Computed values

formula; symmetry; functional; remark; total magnetic moment per formula unit [μB]
Li3Ca2MgAs3; R3m; r2SCAN+rVV10; -; 0.00
Bi₁₁Mg₁₂Ba₆Sb; P31m; r²SCAN; -; 0.00
ThPdN; P4/nmm; r2SCAN+rVV10; -; 0.00
ScAuO₂; R3̄m; r²SCAN; -; 0.00
BaSi₇N₁₀; P1; r²SCAN; -; 0.00
Ni₂PtFe₂Mn; C2/m; LDA; another spin order may be lower; 9.02
AlSc₃N₂; P6₃/mmc; PBEsol; -; 0.00
γ-TiAl; P4/mmm; optB88-vdW; -; 0.00
AlNa₃F₆; C2/m; r2SCAN+rVV10; -; 0.00
AcVO3; Pm-3m; r2SCAN+U; the magnetic order is undecided; 0.00
Mo₂Ti₃Pt₂N₄; P3̄m1; r²SCAN; -; 0.00
HgGdRbTe₃; Cmcm; r2SCAN+rVV10; -; 0.00
Cd₂SiTe₄; I4̄; HSE06+D3; -; 0.00
Ni₅Co₅HfCa; Cmm2; SCAN; another spin order may be lower; 9.76
MnNi5Ag6; Immm; vdW-DF-cx; another spin order may be lower; 5.43
Co₅NiPt₄; Cmmm; PBEsol; another spin order may be lower; 11.20
CrTiSe₂; P3̄m1; LDA; other calculations of this phase find no net moment; 3.08
FeK₄Te₃; Cmc2₁; r²SCAN; -; 0.00
TlKTe₃; Cc; r2SCAN+rVV10; -; 0.00
beta-Li3PO4; Pmn21; r²SCAN; -; 0.00
MnIr2Al3; P4/mmm; PBEsol+SOC; other calculations of this phase find no net moment; 1.57
wurtzite InP; -; r²SCAN; -; 0.00
Sc₃Na₅O₆F₂; R3̄m; r²SCAN; -; 0.00
Sn₃AlNb₅; P6₃/mcm; r²SCAN; -; 0.00